Computed values

According to PET-OMAD-S (machine-learned potential), Y$_{2}$AsSe [No. 59] has a lowest zone-center optical phonon frequency (negative if imaginary) of 76.75 cm^-1, a coefficient of linear expansion at room temperature averaged over the three principal axes of 11.51 ppm/°C, a thermodynamic Grüneisen parameter γ$_{th}$ at room temperature of 1.643, a C$_{p}$ at room temperature of 96.80 J/(mol K) and an entropy at 298.15 K of 140.20 J/(mol K).
According to r2SCAN, MnPd$_{7}$ [No. 225] has a molar heat capacity at constant volume at 50 K of 63.2 J/(mol K), a molar heat capacity at constant volume at 100 K of 139.2 J/(mol K), a molar heat capacity at constant volume at 200 K of 180.8 J/(mol K), a molar heat capacity at constant volume at 298 K of 191.2 J/(mol K), a molar heat capacity at constant volume at 600 K of 197.6 J/(mol K) and a molar heat capacity at constant volume at 1000 K of 198.4 J/(mol K).
At the r2SCAN+rVV10 level, CsRbZnBr4 [P21/m] shows a vibrational entropy at 50 K of 93.1 J/(mol K), a vibrational entropy at 100 K of 183.4 J/(mol K), a vibrational entropy at 200 K of 292.6 J/(mol K), a vibrational entropy at 298 K of 359.8 J/(mol K), a vibrational entropy at 600 K of 480.9 J/(mol K) and a vibrational entropy at 1000 K of 569.8 J/(mol K).
According to r2SCAN, CrTiN2 [R-3m] has a convex hull distance ΔE$_{hull}$ of 29 meV per atom, a cohesive energy (E$_{coh}$) of 5.81 eV per atom, a total DOS at the Fermi energy of 0.25 per eV per atom, an unenhanced Sommerfeld coefficient γ of 2.40 mJ/(mol K²) and a mass density of 5.79 g/cm^3.
According to r2SCAN, TaRhAl$_{2}$ [No. 123] has a convex hull distance ΔE$_{hull}$ of 39 meV per atom, a cohesive energy (E$_{coh}$) of 5.87 eV per atom, a total DOS at the Fermi energy of 0.30 per eV per atom, an unenhanced Sommerfeld coefficient γ of 2.80 mJ/(mol K²), a mass density of 9.45 g/cm^3 and a formation energy with SOC of -0.720 eV per atom.
At the r2SCAN level, Eu$_{2}$Fe$_{2}$Ge$_{2}$C [No. 12] shows a convex hull distance ΔE$_{hull}$ of 84 meV per atom, a cohesive energy (E$_{coh}$) of 4.53 eV per atom, a total DOS at the Fermi energy of 0.76 per eV per atom, an unenhanced Sommerfeld coefficient γ of 12.53 mJ/(mol K²) and a mass density of 7.51 g/cm^3.
At the r2SCAN+rVV10 level, HgSnSe [Cmcm] shows a convex hull distance ΔE$_{hull}$ of 67 meV per atom, a cohesive energy (E$_{coh}$) of 2.56 eV per atom, a total DOS at the Fermi energy of 0.06 per eV per atom, an unenhanced Sommerfeld coefficient γ of 0.39 mJ/(mol K²), a mass density of 8.09 g/cm^3 and a formation energy with SOC of -0.231 eV per atom.
According to PBEsol+DMFT, Mn$_{2}$N [No. 194] (+3.6% (0001) biaxial strain) has a Sommerfeld coefficient of 9.132 mJ/(mol K²).
According to r2SCAN, TiSn [Pnma] has a convex hull distance ΔE$_{hull}$ of 181 meV per atom, a cohesive energy (E$_{coh}$) of 4.16 eV per atom, a total DOS at the Fermi energy of 0.31 per eV per atom, an unenhanced Sommerfeld coefficient γ of 1.46 mJ/(mol K²), a mass density of 6.85 g/cm^3 and a formation energy with SOC of -0.188 eV per atom.
According to r2SCAN, Cu$_{2}$InGaO$_{4}$ [No. 12] has a lowest zone-center optical phonon frequency (negative if imaginary) of 96.95 cm^-1, a coefficient of linear expansion at room temperature averaged over the three principal axes of 5.171 ppm/°C, a thermodynamic Grüneisen parameter γ$_{th}$ at room temperature of 0.858, a C$_{p}$ at room temperature of 158.32 J/(mol K) and an entropy at 298.15 K of 179.52 J/(mol K).
At the r2SCAN level, ordered Pt$_{3}$Ga$_{0.5}$Al$_{0.5}$ [No. 123] shows a convex hull distance ΔE$_{hull}$ of 15 meV per atom, a cohesive energy (E$_{coh}$) of 5.66 eV per atom, a total DOS at the Fermi energy of 0.68 per eV per atom, an unenhanced Sommerfeld coefficient γ of 6.40 mJ/(mol K²), a mass density of 17.75 g/cm^3 and a formation energy with SOC of -0.568 eV per atom.
According to r2SCAN, ordered NiGe$_{0.5}$Si$_{0.5}$ [No. 26] has a convex hull distance ΔE$_{hull}$ of 47 meV per atom, a cohesive energy (E$_{coh}$) of 4.81 eV per atom, a total DOS at the Fermi energy of 0.27 per eV per atom, an unenhanced Sommerfeld coefficient γ of 1.26 mJ/(mol K²) and a mass density of 7.19 g/cm^3.
At the r2SCAN level, La$_{2}$Cu$_{3}$Ga [No. 25] shows a convex hull distance ΔE$_{hull}$ of 24 meV per atom, a cohesive energy (E$_{coh}$) of 4.06 eV per atom, a total DOS at the Fermi energy of 0.58 per eV per atom, an unenhanced Sommerfeld coefficient γ of 8.22 mJ/(mol K²) and a mass density of 6.97 g/cm^3.
According to r2SCAN, Hf2Pd3Cu3 [R32] has a convex hull distance ΔE$_{hull}$ of 50 meV per atom, a cohesive energy (E$_{coh}$) of 5.09 eV per atom, a total DOS at the Fermi energy of 0.45 per eV per atom, an unenhanced Sommerfeld coefficient γ of 8.48 mJ/(mol K²), a mass density of 11.93 g/cm^3 and a formation energy with SOC of -0.505 eV per atom.
According to PBEsol+DMFT, TiWCrCo5 [Amm2] has a Sommerfeld coefficient of 40.424 mJ/(mol K²).
According to r2SCAN, harmonic, at constant volume, Li$_{2}$Rh [No. 191] has a C$_{V}$(298 K) from r2SCAN harmonic phonons of 63.9 J/(mol K).